First-principles data

We ran MACE-MPA-0 (machine-learned potential) on a neutral O monovacancy (site 2 of 4) in monoclinic ScLaGe2O7 [C2, no. 5] (33-atom host supercell, chemical potentials taken from the elemental phases) and found that its formation energy is 3.8 eV.

We ran DFT-r2SCAN on a neutral Pt monovacancy in orthorhombic Pt3Ta [Pmmn, no. 59] (2b lattice site, (x, y, z) = (0.25, 0.75, 0.16), Pt-rich chemical potential limit) and found that its formation energy is 1.4 eV.

When a neutral O monovacancy (4-fold site) in trigonal Ac2O3 [P-3m1, no. 164] (Ac-rich case, periodic cell with 30 atoms) is calculated with DFT-r2SCAN, the formation energy is 0.9 eV.

We ran r²SCAN+U on a neutral P monovacancy in hexagonal Fe2BP3O12 [P6_3/m, no. 176] (P-rich growth conditions) and found that its formation energy is 11.0 eV.

When a neutral Al monovacancy in orthorhombic Al5GaCo6 [Cmmm, no. 65] (Al-rich chemical potentials, position 4i, (x, y, z) = (0, 0.17, 0)) is calculated with DFT-r2SCAN (remark: ends as Co on Al's site beside a vacancy of Co), the formation energy is 2.9 eV.

When a neutral Hf monovacancy in tetragonal Hf3Ge [P4_2/n, no. 86] (8g site at (0.11, 0.22, 0.03), under Hf-rich conditions) is calculated with DFT-r2SCAN, the formation energy is 2.8 eV.

We ran DFT-r2SCAN on neutral P on the N site (next to 3 Al and 1 Ga) in rhombohedral Al6GaN3P4 [R3m, no. 160] (42-atom host supercell, chemical potentials taken from the elemental phases) and found that its formation energy is -0.2 eV.

We ran SOGGA on a neutral Fe monovacancy (site 3 of 3) in tetragonal IrFe3Sr4Si4 [P-4m2, no. 115] (24-atom host supercell, chemical potentials taken from the elemental phases) (remark: doubtful: it includes the strain energy of another functional's geometry) and found that its formation energy is 1.4 eV.